When monoclinic zirconia (ZrO2) is calculated with first-order quasi-harmonic phonons in HSE06 (with r2SCAN's k-mesh correction), the average linear thermal expansion coefficient at 300 K (HSE06) is 6.0 ppm/K, the linear expansion coefficient α averaged over 300–1000 K with the HSE06 hybrid functional is 7.3 ppm/K, the mode-averaged Gruneisen parameter ⟨γ⟩ from HSE06 at T = 300 K is 1.39, the (∂P/∂T)_V at 300 K (HSE06) is 3.69 MPa/K, the K_R (300 K, HSE06) is 203.9 GPa and the constant-pressure heat capacity C_p at 300 K (HSE06) is 56.7 J/(mol K). Measurements on it find a linear thermal expansion coefficient of 7.56 10⁻⁶/K (monoclinic), a bulk modulus of 210 GPa (ZrO2 type, 7-coordinated) and a heat capacity of 56.23 J/(mol K) (baddeleyite, 298 K).